First-principles data

## tetragonal In₂AsSb (P4̄m2)
GGA-PBE results
unit cell volume: 132.1 Å³
number of formula units Z: 1

## trigonal HfZrSe₄ (P3̄m1)
PET-OMat-S+D3(BJ) (machine-learned potential) results
unit cell volume (6 atoms): 145.9 Å³
volume per atom: 24.32 Å³

## rhombohedral scandium aluminate (ScAlO₃) (R3̄c)
GGA-PBEsol results
conventional cell volume (hexagonal axes, Z = 6): 282.1 Å³

## hexagonal CsRbCd₂I₆ (P6₃/mmc)
r2SCAN+rVV10 results
unit cell volume (20 atoms): 828.8 Å³

## tetragonal KMnSe₂ (I4̄m2)
GGA-PBE results
volume of the conventional unit cell (8 atoms): 216.2 Å³

## orthorhombic Lu₂TlF₇ (Cmmm)
r²SCAN results
cell volume (20 atoms): 326.8 Å³

## rhombohedral Bi₄AuTe₃ (R3̄m)
r2SCAN+rVV10 results
unit cell volume (hexagonal axes, Z = 3): 765.6 Å³
volume per atom: 31.90 Å³

## orthorhombic Ba₂ZnSi₃ (Fmmm)
r²SCAN results
volume of the unit cell: 1240 Å³
number of formula units Z: 8